When NaFeZr2F11 (space group C2/m) is calculated with PBE, the net magnetic moment is 0.00 μB/formula unit. We ran r2SCAN+rVV10 on Li2SnTeO6 (space group Pnn2) and found that its net magnetic moment is 0.00 μB/formula unit. When ScIn4O6HCl4 (space group P21/m) is calculated with optB86b-vdW, the net magnetic moment is 0.00 μB/formula unit. We ran r²SCAN on Nb5N4 (space group I4/m) and found that its net magnetic moment is 0.00 μB/formula unit. We ran PBEsol on B2 FeV and found that its net magnetic moment is 0.77 μB/formula unit. We ran PBE0 on Hf7SrLiO16 (space group P1) (remark: the magnetic order is undecided) and found that its net magnetic moment is 1.0 μB/formula unit. We ran r2SCAN+U on Co3Ni3O8 (space group R-3m) and found that its net magnetic moment is 3.00 μB/formula unit. When La2Mn3O9 (space group Cmmm) is calculated with r²SCAN, the net magnetic moment is 0.00 μB/formula unit. We ran r²SCAN on Ta3Mn3YGe6 (space group P6mm) (remark: another spin order may be lower) and found that its net magnetic moment is 10.23 μB/formula unit. When fcc ScH2 is calculated with r²SCAN, the net magnetic moment is 0.00 μB/formula unit. We ran PBE on Co3V (space group P63/mmc) and found that its net magnetic moment is 0.00 μB/formula unit. When Ir2Hf5Sb (space group I4/mcm) is calculated with r²SCAN, the net magnetic moment is 0.00 μB/formula unit. When H6O2HfF6 (space group P-3m1) is calculated with r2SCAN+rVV10, the net magnetic moment is 0.00 μB/formula unit. When Ca2GeSi (space group Amm2) is calculated with r²SCAN, the net magnetic moment is 0.00 μB/formula unit. When OsAc4Br4 (space group C2/c) is calculated with r²SCAN, the net magnetic moment is 0.00 μB/formula unit. When Sc2AsSe (space group C2/m) is calculated with r²SCAN, the net magnetic moment is 0.00 μB/formula unit. We ran r²SCAN on LaCsCl3 (space group Pm-3m) and found that its net magnetic moment is 0.31 μB/formula unit. When Cu2Y7Te2 (space group Imm2) is calculated with r²SCAN (remark: the magnetic order is undecided), the net magnetic moment is 0.00 μB/formula unit. When Na2O2 (space group P-62m) is calculated with PBEsol, the net magnetic moment is 0.00 μB/formula unit. When GdB2 (space group P6/mmm) is calculated with LDA, the net magnetic moment is 7.41 μB/formula unit. When LiTh2Te3 (space group R-3m) is calculated with r2SCAN+rVV10, the net magnetic moment is 0.00 μB/formula unit. When V2MnMg2O8 (space group C2/c) is calculated with r²SCAN (remark: another spin order may be lower), the net magnetic moment is 5.00 μB/formula unit. We ran r2SCAN+rVV10 on Ba3Ge3H2 (space group C2/m) and found that its net magnetic moment is 0.00 μB/formula unit. When WZnPb2O6 (space group I4mm) is calculated with r2SCAN+rVV10, the net magnetic moment is 0.00 μB/formula unit. When ZnCdAsP (space group P212121) is calculated with r²SCAN, the net magnetic moment is 0.00 μB/formula unit. We ran PBE+U on V3MnP4O16 (space group Pm) and found that its net magnetic moment is 10.01 μB/formula unit. We ran rMS-RPBEl on BiNi2SbO8 (space group Imm2) (remark: another spin order may be lower) and found that its net magnetic moment is 2.00 μB/formula unit. When MnVSb (space group P4/nmm) is calculated with r²SCAN, the net magnetic moment is 0.00 μB/formula unit. When HoLuO3 (space group Pnma) is calculated with r²SCAN (remark: 4f moments left out), the net magnetic moment is 0.00 μB/formula unit. When Pd3Ge (space group I4/mcm) is calculated with r²SCAN, the net magnetic moment is 0.00 μB/formula unit. We ran r2SCAN+U on Mo4BiLu7O24 (space group C2) and found that its net magnetic moment is 0.00 μB/formula unit. When CsEu(SeO4)2 (space group R-3) is calculated with r²SCAN, the net magnetic moment is 6.0 μB/formula unit.